Task: estimate the DFT (r2SCAN) result for Cs2Al2GeSi (space group P4mm).
Answer: energy above the convex hull 0.0 meV per atom, atomization energy per atom 3.03 eV per atom, density of states at the Fermi energy 0.17 per eV per atom, Sommerfeld constant without mass enhancement 2.34 mJ/(mol K²) and D_calc 3.94 g cm⁻³